{"formula": "Ta-Nb-W compound TaNbW", "sg": "Fmm2", "xc": "r²SCAN", "intensity reflection coefficient at 450 nm [%]": 52, "intensity reflection coefficient at 550 nm [%]": 54, "intensity reflection coefficient at 633 nm [%]": 56, "intensity reflection coefficient at 650 nm [%]": 56}
{"formula": "NbAuGaAl", "sg": "Pmmm", "xc": "r²SCAN", "intensity reflection coefficient at 450 nm [%]": 45, "intensity reflection coefficient at 550 nm [%]": 47, "intensity reflection coefficient at 633 nm [%]": 45, "intensity reflection coefficient at 650 nm [%]": 45}
{"formula": "Ta-Nb compound Ta7Nb2", "sg": "P-3m1", "xc": "r²SCAN", "intensity reflection coefficient at 450 nm [%]": 44, "intensity reflection coefficient at 550 nm [%]": 38, "intensity reflection coefficient at 633 nm [%]": 51, "intensity reflection coefficient at 650 nm [%]": 57}
{"formula": "Y-Pd-Zn compound Y2PdZn", "sg": "P4/mmm", "xc": "r²SCAN", "intensity reflection coefficient at 450 nm [%]": 36, "intensity reflection coefficient at 550 nm [%]": 42, "intensity reflection coefficient at 633 nm [%]": 48, "intensity reflection coefficient at 650 nm [%]": 50}
{"formula": "Ho-Ga compound HoGa6", "sg": "P4/nbm", "xc": "r²SCAN", "intensity reflection coefficient at 450 nm [%]": 67, "intensity reflection coefficient at 550 nm [%]": 64, "intensity reflection coefficient at 633 nm [%]": 66, "intensity reflection coefficient at 650 nm [%]": 66}